Simulation summary

## cubic ZrPt$_{7}$ intermetallic [Fm-3m, no. 225]
r2SCAN meta-GGA results
volume of the conventional unit cell (32 atoms): 507.0 Å³
volume per atom: 15.84 Å³